Calculated properties

[rev-vdW-DF2] tetragonal Ca₃SnS₄ [No. 123]: volume of the conventional unit cell = 186.7 Å³, number of formula units Z = 1, volume per atom = 23.34 Å³
[LAK] cubic KBaP [No. 216]: volume of the unit cell = 450.1 Å³, number of formula units Z = 4
[r2SCAN meta-GGA] tetragonal SrMg₄Ag₂ [No. 139]: cell volume = 317.9 Å³, number of formula units Z = 2
[vdW-DF-cx] NbWSe4 [P-6m2]: unit cell volume = 125.0 Å³, number of formula units Z = 1
[r2SCAN meta-GGA] trigonal PbCdSnS₃ [No. 156]: cell volume V (Z = 1) = 142.6 Å³
[DFT (PBEsol)] trigonal HgZnSeTe [No. 156]: unit cell volume = 113.1 Å³, number of formula units Z = 1, volume per atom = 28.27 Å³
[r2SCAN meta-GGA] rhombohedral CaCN₂ (calcium cyanamide) [No. 166]: conventional cell volume (hexagonal axes) = 174.7 Å³, number of atoms in the cell = 12, volume per atom = 14.56 Å³
[HSE06 hybrid DFT] trigonal HfNb₂Ti₃N₆ [No. 149]: cell volume = 125.2 Å³, number of formula units Z = 1
[MACE-MPA-0 (machine-learned potential)] orthorhombic ordered Hf₀.₅Ti₀.₅O₂ [No. 31]: cell volume V (12 atoms) = 230.8 Å³
[WC] tetragonal Li₂PbGeS₄ [No. 121]: cell volume (Z = 2) = 330.6 Å³, volume per atom = 20.66 Å³
[PET-OMAD-S (machine-learned potential)] tetragonal Na₂Ag₂Br₃I [No. 123]: unit-cell volume = 203.4 Å³, number of formula units Z = 1
[PBEsol+D3] orthorhombic Ca₃SSe₂ [No. 71]: unit cell volume (Z = 2) = 286.9 Å³
[PET-OMat-S (machine-learned potential)] orthorhombic CaAg₂GeS₄ [No. 23]: unit cell volume = 364.5 Å³, number of formula units Z = 2, volume per atom = 22.78 Å³
[r2SCAN meta-GGA] ZnCd4S2Te3 [Cm]: unit cell volume = 589.6 Å³, number of atoms in the cell = 20
[SOGGA] tetragonal Ni₄Ag [No. 87]: volume of the conventional unit cell (10 atoms) = 115.2 Å³
[DFT-LDA] orthorhombic SrCaY₄O₈ [No. 38]: unit cell volume (28 atoms) = 387.6 Å³
[MACE-MPA-0 (machine-learned potential)] cubic TiRhAs [No. 216]: unit-cell volume (Z = 4) = 207.4 Å³
[r²SCAN+rVV10] Al2ZrS5 [R3m]: unit-cell volume (hexagonal axes) = 501.6 Å³, number of atoms in the cell = 24
[PET-MAD-S 1.6 (machine-learned potential)] cubic perovskite lead metastannate: volume of the unit cell = 67.90 Å³, number of atoms in the cell = 5, volume per atom = 13.58 Å³
[DFT (PBE)] tetragonal Hf₂VO₆ [No. 136]: unit-cell volume (18 atoms) = 214.0 Å³, volume per atom = 11.89 Å³
[r2SCAN meta-GGA] orthorhombic Nb₂Si₂CGe₃ [No. 35]: cell volume V = 279.3 Å³, number of formula units Z = 2
[r2SCAN meta-GGA] triclinic EuZn(OH)₄·H₂O [No. 2]: unit cell volume (26 atoms) = 257.7 Å³
[HSE06 hybrid DFT] monoclinic TlMoCl₄ [No. 12]: unit cell volume (Z = 4) = 699.1 Å³, volume per atom = 29.13 Å³
[r2SCAN meta-GGA] Ca3ScPt4 [P4/mmm]: unit cell volume = 160.3 Å³, number of atoms in the cell = 8
[DFT (PBEsol)] cubic Cd₃In [No. 221]: unit cell volume = 87.90 Å³, number of formula units Z = 1, volume per atom = 21.98 Å³
[vdW-DF-cx] hexagonal HgScAu₂Si₂ [No. 187]: cell volume (Z = 1) = 108.6 Å³
[SevenNet-l3i5 (machine-learned potential)] monoclinic SrCa₃Ge₄O₁₂ [No. 6]: cell volume V (20 atoms) = 220.3 Å³, volume per atom = 11.01 Å³
[r²SCAN+rVV10] Cs2Ag2PdTe3 [P21/m]: volume of the unit cell (16 atoms) = 509.8 Å³, volume per atom = 31.86 Å³
[DFT (PBEsol)] cubic Nb₇Ni [No. 229]: unit-cell volume (16 atoms) = 265.7 Å³
[PET-MAD-S 1.6 (machine-learned potential)] trigonal BeHg₅S₄Te₂ [No. 156]: unit cell volume = 322.8 Å³, number of formula units Z = 1
[r2SCAN meta-GGA] orthorhombic Nb₃Sn₂B₄ [No. 65]: volume of the unit cell (Z = 2) = 248.9 Å³
[BEEF-vdW] Ni3N [P6322]: cell volume V (Z = 2) = 80.82 Å³